Fe(N₂H₅)₂(SO₄)₂ [P1̄] by r2SCAN+U+rVV10 => mean Bader charge on iron atoms 1.53 e, mean Bader charge on nitrogen atoms -0.80 e, mean Bader charge on hydrogen atoms 0.50 e, mean Bader charge on sulfur atoms 4.07 e, mean Bader charge on oxygen atoms -1.43 e